Calculated properties

GaO [Imm2, No. 44] was studied in r2SCAN, where its maximum longitudinal piezoelectric stress coefficient equals 0.94 C/m2, its max. longitudinal piezo coefficient d equals 7.4 pC/N, its largest shear piezoelectric strain coefficient equals 6.8 pC/N, its hydrostatic charge coefficient dh (absolute value) equals 9.5 pC/N, its longitudinal g_max equals 101 mV m/N and its max. thickness-mode k² equals 10.4 %.
Within r²SCAN+rVV10 and r²SCAN, Ba₂LaInSe₅ [Cmc2₁, No. 36] is found to have a maximum longitudinal piezoelectric stress coefficient of 0.22 C/m2, a max. longitudinal piezo coefficient d of 6.2 pC/N, a largest shear piezoelectric strain coefficient of 13.5 pC/N, a hydrostatic charge coefficient dh (absolute value) of 2.4 pC/N, a longitudinal g_max of 50.8 mV m/N and a max. thickness-mode k² of 0.7 %.
Within r2SCAN, AgNO3 [R3c] is found to have a maximum longitudinal piezoelectric stress coefficient of 0.69 C/m2, a max. longitudinal piezo coefficient d of 24.7 pC/N, a largest shear piezoelectric strain coefficient of 35.6 pC/N, a hydrostatic charge coefficient dh (absolute value) of 22.7 pC/N, a longitudinal g_max of 299 mV m/N and a max. thickness-mode k² of 19.6 %.
Au₃NbTe₄ [P4̄3m, No. 215] was studied in r²SCAN+rVV10 and r²SCAN, where its maximum longitudinal piezoelectric stress coefficient equals 0.19 C/m2, its max. longitudinal piezo coefficient d equals 5.4 pC/N, its largest shear piezoelectric strain coefficient equals 9.4 pC/N, its hydrostatic charge coefficient dh (absolute value) equals 0.0 pC/N, its longitudinal g_max equals 54.3 mV m/N and its max. thickness-mode k² equals 0.6 %.
MgMoTeO6 [P21212] was studied in r²SCAN+rVV10 and r²SCAN, where its maximum longitudinal piezoelectric stress coefficient equals 0.05 C/m2, its max. longitudinal piezo coefficient d equals 0.7 pC/N, its largest shear piezoelectric strain coefficient equals 4.0 pC/N, its hydrostatic charge coefficient dh (absolute value) equals 0.0 pC/N, its longitudinal g_max equals 5.5 mV m/N and its max. thickness-mode k² equals 0.0 %.
Within r²SCAN+rVV10 and r²SCAN, AsTeS₂ [P1, No. 1] is found to have a maximum longitudinal piezoelectric stress coefficient of 0.31 C/m2, a hydrostatic charge coefficient dh (absolute value) of 26.3 pC/N, a max. thickness-mode k² of 7.8 %, a maximum clamped-film piezoelectric constant e31,f of 0.47 C/m2 and a maximum piezoelectric energy-harvesting figure of merit (FOM) of 2.1 GPa.
Within r2SCAN, Ba2In2O5 [Pmm2] is found to have a maximum longitudinal piezoelectric stress coefficient of 0.62 C/m2, a max. longitudinal piezo coefficient d of 6.7 pC/N, a largest shear piezoelectric strain coefficient of 12.1 pC/N, a hydrostatic charge coefficient dh (absolute value) of 0.1 pC/N, a longitudinal g_max of 44.8 mV m/N and a max. thickness-mode k² of 1.6 %.
Within r2SCAN, Ge₂Ta₂O₈(SO₄) [Cc, No. 9] is found to have a maximum longitudinal piezoelectric stress coefficient of 0.47 C/m2, a max. longitudinal piezo coefficient d of 4.7 pC/N, a largest shear piezoelectric strain coefficient of 10.2 pC/N, a longitudinal g_max of 51.8 mV m/N, a max. thickness-mode k² of 1.9 % and a maximum clamped-film piezoelectric constant e31,f of 0.35 C/m2.